With r2SCAN meta-GGA, we obtain for intermetallic Mg6Ga8Al (No. 148) a mean Bader basin volume (Mg) of 7.0 Å³, a mean Bader basin volume (Ga) of 28.1 Å³ and a mean Bader basin volume (Al) of 27.6 Å³.
Calculations on the calcium thorium arsenide CaTh3As4 (No. 221) with r2SCAN meta-GGA yield a bulk modulus of 93 GPa.
With r2SCAN meta-GGA, we obtain for the strontium gold indium nitride Sr8Au3In4N5 (No. 71) an interband ε2 (0.5 eV) of 3.0, an interband ε2 (0.75 eV) of 2.1, an interband ε2 (1 eV) of 3.5, an interband ε2 (1.25 eV) of 8.2, an interband ε2 (1.5 eV) of 12 and an interband ε2 (2 eV) of 13.
Calculations on Ti3H2Se3 (P-62m) (double counting: fixed, bands: r2scan, kelvin: 600) with r²SCAN+DMFT at 600 K with a fixed double counting yield a magnetic ions' share of the states at the poorer edge of the gap by DMFT, taken as 0 if there is no gap or a wide band sets it of 0.00 %.
With r²SCAN, against HSE06's band edges, we obtain for an Ag interstitial defect in cubic pyrochlore Ca2Ta2O7 a defect's donor level, below the conduction-band bottom of 0.36 eV and a defect's deepest level, from the nearer band edge of 0.36 eV.
Calculations on C on O's site next to In on Hf's site in monoclinic HfO2 (P21/c) with HSE06 hybrid DFT yield a binding energy (positive if they attract) (C_O(+4) + In_Hf(-1) → C_O–In_Hf(+3)) of 1.43 eV, a binding energy (positive if they attract) (C_O(+1) + In_Hf(-1) → C_O–In_Hf(0)) of 0.72 eV and a binding energy (positive if they attract) (C_O(-2) + In_Hf(-1) → C_O–In_Hf(-3)) of -0.19 eV.
Calculations on a (11-20) slab of indium copper gallium oxide InCuGa2O4 (No. 187) (film thickness 6.0 Å) with GGA-PBEsol (remark: doubtful: the cells may differ in a second way, such as a distortion that only some of them made, so their differences needn't come from the stated change) yield a surface electron affinity of 4.67 eV.
Calculations on the interface of KNbO3 with LaAlxY1−xO3 (x = 0.5) (substrate: SrTiO3(001)) with a dielectric-dependent hybrid + spin-orbit coupling yield a hole barrier from the first layer into the second of 0.073 eV, a theoretical first layer's gap of 2.983 eV and a theoretical second layer's gap of 6.823 eV.
Calculations on a random alloy of La2Cu0.5Pd0.5O4 (I4/mmm) with r2SCAN meta-GGA yield a mean nearest neighbour distances (Cu–O) of 1.98 Å and a mean nearest neighbour distances (Pd–O) of 2.06 Å.
Calculations on ν-DyBO3 (No. 2) with r²SCAN shifted to the HSE06 gap yield a refractive index at 589 nm (at 61° from a) of 1.76, a refractive index at 589 nm (at 33° from b) of 1.83 and a refractive index at 589 nm (at 31° from a) of 1.86.
Calculations on InAsO4·H2O (No. 2) (at T = 300 K) with r2SCAN meta-GGA yield a frequency below which heat is carried in 100 nm grains (50%) of 64 cm-1 and a frequency below which heat is carried in 100 nm grains (90%) of 149 cm-1.
With HSE06 hybrid DFT, we obtain for GeAs2Te4 (R-3m) a theoretical band gap of 0.48 eV.
Calculations on intermetallic Ca2Cu5Ga4 (No. 69) with r2SCAN meta-GGA yield an absorption of a small sphere in water (400 to 700 nm) of 22 μm²/μm³ and an absorption of a small sphere in water (700 to 1350 nm) of 4.7 μm²/μm³.
Calculations on intermetallic Fe4CoRh3 (No. 123) with r2SCAN meta-GGA yield a reflectance (450 nm) of 58 %, a reflectance (550 nm) of 53 %, a reflectance (633 nm) of 53 % and a reflectance (650 nm) of 54 %.
With r2SCAN meta-GGA, we obtain for Hf4ZnC2Bi (No. 187) a colour CIELAB (L*) of 78, a colour CIELAB (a*) of 0.00, a colour CIELAB (b*) of 14 and a colour CIELAB (C*) of 14.
Calculations on the bismuth rhodium oxide BiRhO3 (No. 12) with r2SCAN meta-GGA yield a nearest neighbours (Rh–O) of 2.00 Å and a nearest neighbours (Bi–O) of 2.09 Å.
Calculations on Ac6TeO12 (R-3) with r2SCAN meta-GGA yield a theoretical least direct gap of 3.29 eV and a theoretical band gap with spin-orbit coupling of 3.09 eV.
With PET-OMAD-S (machine-learned potential), we obtain for intermetallic PtAu2 (No. 63) a volume of 16.3 Å³ per atom.
Calculations on BaScAuSe3 (Cmcm) with r²SCAN+rVV10 yield a theoretical widest gap near the Fermi level of 1.086 eV and a theoretical gap between filled and empty levels of 1.086 eV.
With MS-PBEl, we obtain for the indium gallium antimonide In3GaSb4 (No. 25) a theoretical gap between filled and empty levels of 0.019 eV.
Calculations on BaHf2As2 (I4/mmm) with r2SCAN meta-GGA yield a resistivity times mean free path, ρλ (along c) of 17.96 10⁻¹⁶ Ω m².
Calculations on the lanthanum lutetium phosphide LaLuP2 (No. 123) (P2/m atomic arrangement with 67% mixed pairs) with TM yield a density of states within about 0.4 eV of the Fermi level of 0.151 states/eV per atom.
With r2SCAN meta-GGA, we obtain for Y3NiPd2In3 (P-62m) a field gradient Vzz (Y) of 2.27 ×10²¹ V/m², a field gradient's asymmetry (Y) of 0.34, a field gradient Vzz (Ni) of 3.10 ×10²¹ V/m², a field gradient's asymmetry (Ni) of 0.00, a quadrupole coupling size (Ni) of 12.1 MHz and a highest NQR line (Ni) of 6.07 MHz.
Calculations on Li4Ga3Si3O12Cl (P-43n) with r2SCAN meta-GGA yield a vibrational free energy (50 K) of 83 meV/atom, a vibrational free energy (100 K) of 82 meV/atom, a vibrational free energy (200 K) of 74 meV/atom, a vibrational free energy (298 K) of 60 meV/atom, a vibrational free energy (600 K) of -15 meV/atom and a vibrational free energy (1000 K) of -168 meV/atom.
With r2SCAN meta-GGA, we obtain for ScAu5 (C2/m) a bulk modulus of 136 GPa.
Calculations on the mercury beryllium sulfide HgBeS2 (No. 8) with r²SCAN shifted to the HSE06 gap yield a refractive index at 589 nm (perpendicular to the bc plane) of 2.67, a refractive index at 589 nm (along b) of 2.81 and a refractive index at 589 nm (along c) of 2.87.
With r²SCAN+rVV10, we obtain for Sb3Te7 (C2) a volume of 32.7 Å³ per atom.
With r2SCAN meta-GGA, we obtain for the (100) surface of BeZn4Se3Te2 (Imm2) (8.1 Å film) a surface energy of 0.34 J/m².
Calculations on a (111)-oriented intermetallic CoNiZnGa5 surface (No. 31) (non-spin-polarized) with r²SCAN+rVV10 yield a surface energy of 1.28 J/m².
Calculations on the strontium iron fluoride SrFe2F6 (No. 12) with r²SCAN+U yield an effective density of valence states at 300 K of 1.3e+21 per cm³, a distance to the next valence band of its spin of 0.11 eV and a distance to the valence top of the other spin of 1.80 eV.
Calculations on the copper tin antimonide Cu5Sn4Sb2 (No. 164) with r2SCAN meta-GGA yield a volume of 19.8 Å³ per atom.
With r²SCAN+U+rVV10, we obtain for the sodium yttrium manganese bromide NaYMnBr6 (No. 163) a Curie Weiss temperature of -2.3 K.